Formula  Symmetry  Functional  Mean distance from V to its 4 nearest neighbours [Å]  Mean distance from Al to its 4 nearest neighbours [Å]
Cs2AlVTe4  C2  r2SCAN  2.648  2.627